Computed values

Q: What does HSE give for Sn at the Zn position in amorphous InGaZnO₄ (mean over sites) (remark: this method failed its lab check; a learned potential made the glass; only 1 of 6 sites gave a value)?
A: The effective correlation energy U for charge state +1 is -0.55 eV.

Task: estimate the HSE result for Cl_i in a-W25O75 (arithmetic mean over sites) (remark: this method failed its lab check; a learned potential made the glass).
Answer: effective correlation energy U for charge state 0 -1.36 eV

Task: estimate the HSE result for C_Si in a-Al25Si12.5O62.5 (arithmetic mean over sites) (remark: this method failed its lab check; a learned potential made the glass; HSE06 spreads holes too much in silica).
Answer: effective correlation energy U for charge state -1 -1.92 eV

Q: What does HSE give for holes trapped by the film itself in a-Sn33.33O66.67 (arithmetic mean over sites) (remark: this method failed its lab check; a learned potential made the glass)?
A: The effective correlation energy U for charge state +1 is -0.78 eV.

Task: estimate the HSE result for Fe_Hf in a-Hf16.67Si16.67O66.67 (arithmetic mean over sites) (remark: this method failed its lab check; a learned potential made the glass).
Answer: effective correlation energy U for charge state -1 2.37 eV and effective correlation energy U for charge state -2 2.13 eV

Task: estimate the HSE result for Pd on Ta's site in amorphous Ta2O5 (mean over sites) (remark: this method failed its lab check; a learned potential made the glass).
Answer: effective correlation energy U for charge state -2 0.29 eV and effective correlation energy U for charge state -3 1.77 eV

Task: estimate the HSE result for Rh_La in a-La40O60 (arithmetic mean over sites) (remark: this method failed its lab check; a learned potential made the glass).
Answer: effective correlation energy U for charge state 0 0.71 eV and effective correlation energy U for charge state -1 0.80 eV

Q: What does HSE give for C on Al's site in amorphous HfAl2O5 (mean over sites) (remark: this method failed its lab check; a learned potential made the glass)?
A: The effective correlation energy U for charge state 0 is -1.49 eV.

Q: What does HSE give for Cu_i in a-Zr18.18Al18.18O63.64 (arithmetic mean over sites) (remark: this method failed its lab check; a learned potential made the glass)?
A: The effective correlation energy U for charge state +2 is 1.96 eV.

Q: What does HSE give for Se on N's site in amorphous Si2N2O (mean over sites) (remark: this method failed its lab check in oxides; a learned potential made the glass; only 1 of 6 sites gave a value)?
A: The effective correlation energy U for charge state +1 is 2.86 eV.